[PBEsol+SOC] CoIrNiTa (space group I-4m2) (remark: another spin order may be lower): total spin moment = 0.98 μB per formula unit
[r²SCAN+rVV10] Br6CaPb2 (space group P-62m): magnetic moment per formula unit = 0.00 μB
[PBE] Pt3ReS6Se2 (space group P2/m) (remark: another spin order may be lower): magnetic moment = 1.46 μB per formula unit
[r²SCAN+rVV10] SmAgUO5 (space group P-1) (remark: 4f moments left out): net magnetic moment = 0.00 μB/formula unit
[r2SCAN] Cu2S (space group Cmc2_1): net magnetisation = 0.00 μB per formula unit
[r²SCAN+rVV10] KOH (space group R3m): magnetic moment = 0.00 μB/formula unit
[PBEsol0] CrF6Sb (space group R-3) (remark: another spin order may be lower): total magnetic moment = 3.00 μB per formula unit
[r²SCAN+U+rVV10] Co2HfO6Sn (space group Pmn2_1): magnetic moment = 0.00 μB per formula unit
[r2SCAN] Hf7Ta4Co8 (space group I4/mmm): net moment = 0.00 μB/formula unit
[r2SCAN] AuF2LaO (space group Pnma): net magnetic moment = 0.00 μB/formula unit
[HSE06] Mg7O9Ti (space group P312): total magnetic moment = 0.00 μB/formula unit
[r2SCAN] Ba3CdO9Ta2 (space group P-3m1): total magnetic moment = 0.00 μB per formula unit
[r2SCAN] Ce2HfN5Ti (space group Cmc2_1): total spin moment = 0.00 μB/formula unit
[r2SCAN] Pd8Ga2P (space group C2/m): magnetic moment per formula unit = 0.00 μB
[TM] CrISe (space group P2_1/m) (remark: another spin order may be lower): net moment = 3.0 μB/formula unit
[r2SCAN] EuO7Si2Zn2 (space group Cmcm): net moment = 0.00 μB/formula unit
[r2SCAN] N2NpPaSe (space group I4mm): total spin moment = 4.0 μB per formula unit
[r2SCAN] Mn3NiPt4 (space group I4/mmm): total spin moment = 0.00 μB/formula unit
[r2SCAN] B6Dy2Ni3 (space group Cmmm) (remark: 4f moments left out; the magnetic order is undecided): magnetic moment = 0.54 μB per formula unit
[r2SCAN] Ba3O6Y2 (space group I4/mmm): total spin moment = 0.00 μB per formula unit
[HSE06] K5Ag8TbF32 (space group P422) (remark: 4f moments left out): net moment per formula unit = 0.00 μB
[r²SCAN+rVV10] AsMnNi (space group P-62m): magnetic moment = 0.00 μB per formula unit
[PBEsol+SOC] C6CrSi2W3 (space group P3m1) (remark: another spin order may be lower): total magnetic moment per formula unit = 2.02 μB
[LDA] AsCr2Sb (space group Pmn2_1) (remark: another spin order may be lower): magnetic moment = 4.99 μB/formula unit